With r2SCAN+rVV10, we obtain for SrLaAuSe2S (Cmcm, no. 63) an energy above hull of 78 meV/atom, a cohesive energy of 4.86 eV/atom, a density of 6.62 g/cm³ and a formation energy with spin-orbit coupling of -1.781 eV/atom.
Calculations on C9H11CdClN6O (P-1, no. 2) with r2SCAN+rVV10 yield an energy above hull of 215 meV/atom, a cohesive energy of 4.62 eV/atom and a density of 1.95 g/cm³.
With r2SCAN+U, we obtain for Pb2YNpO6 (P21/c, no. 14) an energy above hull of 80 meV/atom and a density of 8.77 g/cm³.
With DFT (r2SCAN), we obtain for GaAl3P4 (P-43m) an energy above hull of 3 meV/atom, a cohesive energy of 4.08 eV/atom and a density of 2.78 g/cm³.
With r2SCAN+rVV10, we obtain for Tl2TbTmS4 (P2/m) (remark: 4f levels left out) an energy above hull of 2 meV/atom, a density of 7.07 g/cm³ and a formation energy with spin-orbit coupling of -1.701 eV/atom.
Calculations on La3Cu3As4 (I-43d, no. 220) with DFT (r2SCAN) yield an energy above hull of 106 meV/atom, a cohesive energy of 4.53 eV/atom and a density of 7.16 g/cm³.
Calculations on C16H18O4 (P21/c) with r2SCAN+rVV10 yield an energy above hull of 195 meV/atom, a cohesive energy of 4.88 eV/atom and a density of 1.39 g/cm³.
With DFT (r2SCAN), we obtain for EuTiSbO6 (P312, no. 149) an energy above hull of 24 meV/atom, a cohesive energy of 5.58 eV/atom, a density of 5.97 g/cm³ and a formation energy with spin-orbit coupling of -2.641 eV/atom.
With DFT (r2SCAN), we obtain for RbUSbO6 (Imma, no. 74) an energy above hull of 0.0 meV/atom, a cohesive energy of 5.32 eV/atom, a density of 5.80 g/cm³ and a formation energy with spin-orbit coupling of -2.483 eV/atom.
With r2SCAN+rVV10, we obtain for K3GaTe3 (P21/c, no. 14) an energy above hull of 5 meV/atom, a cohesive energy of 2.94 eV/atom, a density of 3.67 g/cm³ and a formation energy with spin-orbit coupling of -1.033 eV/atom.
Calculations on Ra2Ru7O18 (P-1, no. 2) with DFT (r2SCAN) yield an energy above hull of 0.0 meV/atom, a cohesive energy of 5.13 eV/atom, a density of 7.21 g/cm³ and a formation energy with spin-orbit coupling of -1.492 eV/atom.
Calculations on La3FeInS7 (P63, no. 173) with DFT (r2SCAN) yield an energy above hull of 13 meV/atom, a cohesive energy of 5.12 eV/atom and a density of 4.74 g/cm³.